| formula | space group | system | theory | calculated min. direct gap [eV] |
|---|---|---|---|---|
| AlPGeS | P3m1 | same cell size and shape as AlPSiS | HSE06+D3 | 2.846 |
| Na4GaI5 | I4/m | - | DFT-LDA | 2.671 |